Calculated properties

When PbAs2O6 in P-31m is calculated with r2SCAN, the mass density is 6.57 g/cm^3, the energy above the convex hull of competing phases is -67 meV per atom and the cohesion energy is 4.24 eV per atom. Experimentally, PbAs2O6 (P-31m) has a density of 6.42 g/cm³ (288 K, specific gravity 15/15 C, crystalline salt).
We ran r²SCAN+rVV10 on AgAcTe2 in P-421m and found that its ΔHf is -1.14 eV per atom.
We ran r²SCAN+rVV10 on RbNaCuI3 in Cmcm and found that its V/N is 34.0 Å³/atom.
When ruthenium is calculated with LDA, the average DOS within approximately ±0.2 eV of the Fermi level is 0.744 states/eV per atom and the mean Fermi velocity ⟨vF⟩ is 7.191 10⁵ m/s.